Simulation summary

amorphous Si<sub>0.5</sub>Al<sub>0.32</sub>Hf<sub>0.18</sub>O<sub>0.74</sub>N<sub>0.74</sub>
functional: r²SCAN+rVV10
remark: a learned potential made the glass
harmonic lattice specific heat C<sub>V</sub> at 500 K: 0.651 J/g·K
harmonic lattice specific heat C<sub>V</sub> at 600 K: 0.690 J/g·K

HgP<sub>2</sub> (No. 33), N-on-P substitution (N<sub>P</sub>), Wyckoff site 4a, (x, y, z) = (0.01, 0.73, 0.15), atomic chemical potentials minimizing the defect formation energy
functional: r²SCAN with HSE06 band edges
remark: further charges may be stable
E<sub>form</sub> at the VBM (q = +2): 2.36 eV
E<sub>form</sub> at the VBM (q = +1): 2.03 eV
E<sub>form</sub> at the VBM (q = 0): 1.87 eV

Al<sub>5</sub>C<sub>3</sub>N (No. 194), vacant C site (Vac<sub>C</sub>), 4f site at (1/3, 2/3, 0.14), at the chemical potential limit minimizing the defect formation energy
functional: r²SCAN with HSE06 band edges
E<sub>form</sub> at the VBM (q = +2): -1.33 eV

beta-PbO<sub>2</sub> (No. 136), calculated at 600 K
functional: r2SCAN
50% thermal conductivity accumulation frequency at 100 nm grain size: 78 1/cm
90% thermal conductivity accumulation frequency at 100 nm grain size: 231 1/cm